DFT results

Calculations on AuNi3 (I4/mmm) with EAM (force field) yield a cell volume V of 197.9 Å³, a number of formula units Z of 4 and a volume per atom of 12.37 Å³. With rigid-ion Morse (force field), we obtain for Sn2ZrBa3O9 (P4/mmm) a cell volume V of 214.6 Å³ and a number of formula units Z of 1. With SevenNet-0 (machine-learned potential), we obtain for In4N3As (Pmm2) a cell volume V of 150.4 Å³ and a number of atoms in the cell of 8. Calculations on PSe2 (C2) with optPBE-vdW yield a cell volume V of 670.1 Å³ and a number of formula units Z of 8. With rev-vdW-DF2, we obtain for theophrastite (H2NiO2) a cell volume V (Z = 1) of 38.02 Å³. Calculations on ordered Hg0.5Zn0.5Se (I-42d) with Stillinger-Weber (force field) yield a cell volume V of 405.2 Å³, a number of atoms in the cell of 16 and a volume per atom of 25.32 Å³. With r2SCAN+rVV10, we obtain for Rb3Br2Cl (P4/mmm) a cell volume V of 194.1 Å³ and a number of atoms in the cell of 6. With r2SCAN+rVV10, we obtain for Hf3Al4S12 (C2/m) a cell volume V (38 atoms) of 855.4 Å³. With HSE06 hybrid DFT, we obtain for Cr3Co (Pm-3n) (remark: doubtful) a cell volume V of 88.73 Å³ and a number of formula units Z of 2. With DFT (PBE), we obtain for Zn2CaSb2 (P-3m1) a cell volume V of 130.6 Å³ and a number of formula units Z of 1. Calculations on W7Ru (Im-3m) with SevenNet-l3i5 (machine-learned potential) yield a cell volume V (Z = 2) of 257.1 Å³ and a volume per atom of 16.07 Å³. Calculations on V3CAs (Cmcm) with DFT (PBEsol) yield a cell volume V (20 atoms) of 234.5 Å³. Calculations on ordered TiSi0.5Ge0.5 (Cmmm) with SevenNet-l3i5 (machine-learned potential) (remark: doubtful: it relaxed to a cell whose proportions differ from the given one's by over 8%) yield a cell volume V (8 atoms) of 121.4 Å³. With r2SCAN meta-GGA, we obtain for PdNi3Si4 (P2_1/m) a cell volume V of 202.2 Å³, a number of atoms in the cell of 16 and a volume per atom of 12.64 Å³. With DFT (PBEsol), we obtain for In2Ti3ZrHf2 (Fmmm) a cell volume V of 614.9 Å³ and a number of formula units Z of 4. Calculations on Au3SrSi2 (C2/m) with r2SCAN meta-GGA yield a cell volume V of 484.1 Å³ and a number of atoms in the cell of 24. With MACE-MPA-0 (machine-learned potential), we obtain for Co2FeBe (Fm-3m) a cell volume V of 165.6 Å³ and a number of formula units Z of 4. Calculations on HfSiO4 (P63mc) with MACE-MPA-0 (machine-learned potential) yield a cell volume V of 281.1 Å³ and a number of formula units Z of 2. Calculations on In2Sc2Bi2S9 (P2_1/m) with r2SCAN+rVV10 yield a cell volume V of 694.2 Å³ and a number of formula units Z of 2. With r2SCAN meta-GGA, we obtain for Ca3O2 (P2_1/m) a cell volume V (Z = 16) of 1519 Å³ and a volume per atom of 18.99 Å³. With DFT (PBE), we obtain for Au2Ca2O5 (P4_2/m) a cell volume V of 258.7 Å³ and a number of atoms in the cell of 18. With DFT (PBE), we obtain for Sr2PH (P3m1) a cell volume V (4 atoms) of 120.1 Å³. Calculations on WPtSi (Pnma) with PET-OMat-S (machine-learned potential) yield a cell volume V (Z = 4) of 177.0 Å³ and a volume per atom of 14.75 Å³. Calculations on SnGa2MgN4 (I-42m) with r2SCAN meta-GGA yield a cell volume V (Z = 2) of 201.1 Å³. Calculations on MgAl2S4 (R-3m) with HSE06+D3 yield a cell volume V (hexagonal axes, 21 atoms) of 414.3 Å³. With DFT (PBEsol), we obtain for Zn2AuLa3 (P4/mmm) a cell volume V (6 atoms) of 151.8 Å³ and a volume per atom of 25.31 Å³. With HISS+SOC, we obtain for NbRuCu (P63/mmc) a cell volume V (Z = 2) of 84.36 Å³. Calculations on CuPtLa2P2 (P-6m2) with rMS-RPBEl yield a cell volume V of 124.5 Å³, a number of atoms in the cell of 6 and a volume per atom of 20.75 Å³. With PBE+D3(BJ), we obtain for Sn2CdMgO6 (R3) a cell volume V (hexagonal axes) of 377.0 Å³ and a number of formula units Z of 3. With SevenNet-l3i5 (machine-learned potential), we obtain for Tl3Sm (Pm-3m) a cell volume V of 111.6 Å³ and a number of atoms in the cell of 4. Calculations on Ru3Ti2P2 (R3m) with r2SCAN meta-GGA yield a cell volume V (hexagonal axes, 21 atoms) of 296.5 Å³. With r2SCAN meta-GGA, we obtain for TlPd5Sb (P4/mmm) a cell volume V of 123.5 Å³ and a number of atoms in the cell of 7.